Calculated properties

r2SCAN predicts that SrAg2O4 (strontium silver oxide) (space group I41/a, No. 88) has an electron Fröhlich coupling constant of 1.51, an electron polaron binding energy of 65 meV, an electron polaron mass of 3.3 mₑ and an average ħω_LO of 42 meV.

r²SCAN+rVV10 with HSE06 band edges gives a sulfur dopant on a phosphorus site (S_P) in rock-salt LaP (space group Fm-3m, No. 225) (in the growth limit that most favours this defect) (remark: Its formation energy is below zero at every Fermi level, so either the crystal takes up this defect in bulk, or a competing phase that would limit it isn't listed) a defect formation energy at the valence band maximum (q = +1) of -0.57 eV and a defect formation energy at the valence band maximum (q = 0) of -0.45 eV.

r²SCAN shifted to the HSE06 gap gives KCu2F5 (potassium copper fluoride) (space group C2/c, No. 15) a direct-transition absorption onset at α = 1 × 10⁴ cm⁻¹ of 4.61 eV, a theoretical onset–gap separation (E_onset − E_gap) of 0.04 eV, a direct-transition absorption onset at α = 10 × 10⁴ cm⁻¹ of 4.70 eV, a direct absorption coefficient at 589 nm of 0.00 per μm and a limiting efficiency of a 0.5-micrometre-thick solar cell based on the direct absorption spectrum of 0.0 %.

r2SCAN predicts that the V-Mo compound VMo2 (space group Cmcm, No. 63) has a shortest Mo–Mo bond length of 2.66 Å and a minimum V–Mo interatomic distance of 2.67 Å.

PBEsol gives TiWGe (space group I4mm) a DOS near E_F (about ±0.2 eV) of 0.471 states/eV per atom, a ⟨v_F⟩ of 3.426 10⁵ m/s, a modulus of rigidity (Hill average) of 103.6 GPa, an E_Hill of 264.6 GPa, an elastic stiffness coefficient c11 of 310.1 GPa and an elastic stiffness coefficient c12 of 146.7 GPa.

r²SCAN+rVV10 with HSE06 band edges predicts that the CdP2(100) (Pna21)/Ca2Si(001) (Pnma) interface has a valence band lineup (film measured from the substrate) of -0.937 eV and a conduction band lineup (film measured from the substrate) of 0.504 eV.

r2SCAN predicts that Y2IrAu3Ga4 (space group P-4m2) has a color coordinate L* of 77, an a* of 0.00, a CIE b* of 6 and a CIELAB chroma of 6.

PBEsol gives HfZr2TiO8 (space group C222) (+1.5% biaxial strain in the (010) plane) a maximum first-shell O–neighbour separation r_max of 2.149 Å and a relative change in the (010) interplanar spacing of -1.916 %.

r²SCAN+rVV10 shifted to the HSE06 gap gives CaGaNpCl6 (calcium gallium neptunium chloride) (space group P-31c, No. 163) a refractive index n (λ → ∞) of 1.76, a clamped-ion dielectric permittivity ε(∞) of 3.10, a real refractive index (589 nm) of 1.79, a static electronic birefringence of 0.048, a birefringence at 589 nm of 0.054 and an Abbe number of 33.

DD-RSH-CAM gives an arsenic-on-indium antisite (As_In) in ordered In0.25Al0.75As (space group P-43m, No. 215) an ε(+2/+1) − E_v of 0.81 eV, an E_c − ε(+2/+1) of 1.48 eV, an ε(+1/0) − E_v of 1.23 eV, an E_c − ε(+1/0) of 1.06 eV, an ε(0/-1) − E_v of 2.24 eV and an E_c − ε(0/-1) of 0.05 eV.

r²SCAN+rVV10 shifted to the HSE06 gap predicts that Rb2CuCl4 (rubidium copper chloride) (space group Cmce, No. 64) has a theoretical onset–gap separation (E_onset − E_gap) of 0.59 eV, a direct-transition absorption onset at α = 10 × 10⁴ cm⁻¹ of 3.08 eV, a direct absorption coefficient at 589 nm of 0.00 per μm and a limiting efficiency of a 0.5-micrometre-thick solar cell based on the direct absorption spectrum of 3.1 %.

r2SCAN predicts that the V-Ni-Sn compound V12NiSn3 (space group Pmmm, No. 47) has a shortest V–V bond length of 2.29 Å, a minimum V–Ni interatomic distance of 2.61 Å and a minimum V–Sn interatomic distance of 2.74 Å.

r2SCAN predicts that the Y-Mg-Cu compound Y2MgCu2 (space group P4/mbm, No. 127) (remark: without LO-TO splitting) has a highest-frequency Γ mode without LO–TO splitting of 215 cm^-1.

r2SCAN predicts that Al4InBP6 (space group Cm, No. 8) has a lattice parameter along the a axis of 19.89 Å, a b of 3.811 Å, a lattice parameter c of 6.637 Å, a mass density of 2.937 g/cm3, an average nearest-neighbor distance ⟨d_NN⟩ of 2.250 Å and a lattice parameter β (conventional cell) of 109.5 degrees.

r2SCAN predicts that the 99Ru Mössbauer resonance in double perovskite RuLa2NaO6 has an isomer shift (IS) at the Ru site relative to Ru metal of 0.07 mm/s, a Ru quadrupole interaction eQV_zz of 0.10 mm/s, an EFG tensor eigenvalue V_zz for Ru of 1.28 ×10²¹ V/m² and a ruthenium electric field gradient (EFG) asymmetry parameter of 0.78.

r2SCAN predicts that MgCd2Zn3Se6 (magnesium cadmium zinc selenide) (space group Cm, No. 8) has a cell volume per atom of 25.3 Å^3/atom.